Computed values

At the DFT-PBEsol level, CsO₆SbTe (space group P312, No. 149) shows a cell volume of 163.3 Å³ and a number of formula units Z of 1. According to MACE-MPA-0 (machine-learned potential), CsMnI3 (space group P63/mmc) has a unit-cell volume of 428.3 Å³ and a number of formula units Z of 2. According to PET-OMAD-S (machine-learned potential), ordered AlAs₀.₇₅P₀.₂₅ (space group P4̄3m, No. 215) has a volume of the unit cell of 178.0 Å³, a number of atoms in the cell of 8 and a volume per atom of 22.25 Å³. According to DFT-PBE, AlTa (space group P3̄m1, No. 164) has a unit cell volume (4 atoms) of 69.54 Å³.